{"formula": "amorphous B0.6Si0.4O1.344N0.237", "xc": "r²SCAN+rVV10", "remark": "a learned potential made the glass", "phonon contribution to the entropy at room temperature [k_B per atom]": 1.55, "zero-point vibrational energy (ZPVE) [meV/atom]": 121}
{"formula": "amorphous Si90Y10 oxynitride with 63% N", "xc": "r²SCAN+rVV10", "remark": "a learned potential made the glass", "phonon contribution to the entropy at room temperature [k_B per atom]": 1.44, "zero-point vibrational energy (ZPVE) [meV/atom]": 105}